Compound & Symmetry & Functional & Volume of the unit cell (20 atoms) [Å³] \\
\hline
Ba$_2$O$_6$PbTe & C2/m, monoclinic & r2SCAN+rVV10 & 320.8 \\